Simulation summary

1. rocksalt InAs (Fm-3m, no. 225): phonons alone in r²SCAN, at 300 K conduction-electron mean free path at 300 K calculated with r2SCAN plus any correction for spin-orbit interaction 3.2 nm, r2SCAN electron-phonon resistivity at 300 K, SOC-corrected where applicable 33.95 μΩ cm
2. TiNbAlC (P-3m1): phonons alone in r²SCAN, at 300 K conduction-electron mean free path at 300 K calculated with r2SCAN plus any correction for spin-orbit interaction 12.1 nm, phonon contribution to the electrical resistivity at 300 K 20.04 μΩ cm [expt.: TiNbAlC (P63/mmc): resistivity = 78 μΩ cm (300 K)]
3. YZrPd6 (P4/mmm, no. 123): phonons alone in r²SCAN, at 300 K conduction-electron mean free path at 300 K calculated with r2SCAN plus any correction for spin-orbit interaction 41.1 nm, phonon contribution to the electrical resistivity at 300 K 6.19 μΩ cm
4. B2 ScZn (Pm-3m, no. 221): phonons alone in r²SCAN, at 300 K conduction-electron mean free path at 300 K calculated with r2SCAN plus any correction for spin-orbit interaction 5.5 nm, phonon contribution to the electrical resistivity at 300 K 20.49 μΩ cm